Calculated properties

| Formula | Space group | Theory | Remark | Magnetic moment [μB/formula unit] |
|---|---|---|---|---|
| goldmanite (Ca3V2Si3O12) | - | r²SCAN+U | the magnetic order is undecided | 4.0 |
| SrPb(TeO3)2 | P1 | DFT (r2SCAN) | - | 0.00 |